C₉H₁₂N₂O₄ [Cc, No. 9] was studied in r²SCAN+rVV10, where its electron mass 15° off the [101] direction equals 6.0 m₀, its electron mass 9° off the [101̄] direction equals 16 m₀ and its me* along b equals 21 m₀. Na3SmEr2Te6 [C2/m] was studied in r²SCAN+rVV10, where its electron mass parallel to the a-axis equals 0.39 m₀, its me* along b equals 0.40 m₀ and its effective electron mass along c* equals 0.62 m₀. Within r²SCAN+U, Tl₂WCl₂F₄ [C2/m, No. 12] is found to have a me* along b of 5.6 m₀. Cs2TlVI6 [C2/m] was studied in r²SCAN+U+rVV10, where its electron mass parallel to the a-axis equals 4.7 m₀ and its me* along b equals 5.1 m₀. iron(II) molybdate [P2₁/c, No. 14] was studied in r²SCAN+U, where its effective electron mass at 9° to the a direction equals 9.2 m₀, its me* along b equals 11 m₀ and its effective electron mass at 9° to the ab-plane normal equals 24 m₀. Within r²SCAN+rVV10, příbramite (copper antimony diselenide) [Pnma, No. 62] is found to have an electron mass parallel to the a-axis of 0.35 m₀, a me* along b of 0.57 m₀ and an effective mass of electrons along the crystallographic c axis of 0.73 m₀. ScAlCO [R3̄m, No. 166] was studied in DFT (r2SCAN), where its conduction-band effective mass parallel to the ab plane equals 0.39 m₀ and its effective mass of electrons along the crystallographic c axis equals 1.6 m₀. CH2HgN5 [P21/c] was studied in r²SCAN+rVV10, where its me* along b equals 0.61 m₀, its electron effective mass m* along a direction tilted 16° from the reciprocal axis a* equals 0.73 m₀ and its electron effective mass at 16° from the c axis equals 2.2 m₀.